Calculated properties

1. Sn₂AgNi₂ (space group I4₁/amd): DFT (PBE) unit cell volume 372.8 Å³, number of atoms in the cell 20
2. Sn₄Ga₂Mn₆Zr (space group P6/mmm): r2SCAN meta-GGA unit-cell volume 233.2 Å³, number of atoms in the cell 13, volume per atom 17.94 Å³
3. rocksalt InAs: DFT (PBE) volume of the conventional unit cell (Z = 4) 191.8 Å³, volume per atom 23.97 Å³
4. CmCl₃ (space group P6₃/m): r2SCAN meta-GGA cell volume 201.4 Å³, number of atoms in the cell 8
5. MgZrO3 (space group P4mm): MACE-MPA-0+D3(BJ) (machine-learned potential) unit cell volume 73.11 Å³, number of atoms in the cell 5
6. hcp Ag (space group P63/mmc): DFT-LDA unit-cell volume 32.13 Å³, number of atoms in the cell 2
7. Al₄MgY (space group F4̄3m): HSE12s unit-cell volume (24 atoms) 468.8 Å³
8. MoGeP (space group P4/nmm): HSE06 hybrid DFT unit cell volume (Z = 2) 88.93 Å³
9. GaMn₂Cr (space group P4/mmm): DFT (PBEsol) (remark: doubtful) unit-cell volume 45.46 Å³, number of atoms in the cell 4
10. Co₄Mn₃Si (space group I4/mmm): r2SCAN meta-GGA cell volume 178.7 Å³, number of atoms in the cell 16
11. Ti₂ZrHfSi₄ (space group Pm): vdW-DF unit cell volume 134.3 Å³, number of formula units Z 1, volume per atom 16.79 Å³
12. V₃LiO₈ (space group P2₁/m): HSE06 hybrid DFT unit-cell volume (24 atoms) 272.6 Å³
13. IrCrO₄ (space group I4₁md): r2SCAN meta-GGA cell volume V (24 atoms) 243.4 Å³
14. Ag₃TeO₄F (space group P4̄3m): r2SCAN meta-GGA unit cell volume 141.5 Å³, number of formula units Z 1
15. Ni3AlAg2Cu9 (space group Cm): DFT (PBEsol) conventional cell volume 361.9 Å³, number of formula units Z 2
16. SnGe (space group P3̄m1): SevenNet-0 (machine-learned potential) volume of the unit cell 120.4 Å³, number of formula units Z 2, volume per atom 30.10 Å³